Task: estimate the DFT (r2SCAN) result for YbBe<sub>2</sub>H<sub>6</sub> in P-1.
Answer: orbital-resolved DOS at E<sub>F</sub> for Yb 5d (eV⁻¹ per Yb atom) 0.003, orbital-resolved DOS at E<sub>F</sub> for Yb 4f (eV⁻¹ per Yb atom) 0.43 and orbital-resolved DOS at E<sub>F</sub> for H 1s (eV⁻¹ per H atom) 0.001

Task: estimate the DFT (r2SCAN) result for NpFeC<sub>2</sub> in Amm2.
Answer: orbital-resolved DOS at E<sub>F</sub> for Np 6d (eV⁻¹ per Np atom) 0.33, orbital-resolved DOS at E<sub>F</sub> for Np 5f (eV⁻¹ per Np atom) 0.72, orbital-resolved DOS at E<sub>F</sub> for Fe 3d (eV⁻¹ per Fe atom) 1.01 and orbital-resolved DOS at E<sub>F</sub> for C 2p (eV⁻¹ per C atom) 0.14

Q: What does r2SCAN+rVV10 give for BaSr3Ir in P21?
A: The orbital-resolved DOS at E<sub>F</sub> for Ba 5d (eV⁻¹ per Ba atom) is 0.67, the orbital-resolved DOS at E<sub>F</sub> for Sr 4d (eV⁻¹ per Sr atom) is 0.50 and the orbital-resolved DOS at E<sub>F</sub> for Ir 5d (eV⁻¹ per Ir atom) is 0.13.

Q: What does DFT (r2SCAN) give for C14 TiCr<sub>2</sub>?
A: The orbital-resolved DOS at E<sub>F</sub> for Ti 3d (eV⁻¹ per Ti atom) is 0.27 and the orbital-resolved DOS at E<sub>F</sub> for Cr 3d (eV⁻¹ per Cr atom) is 0.58.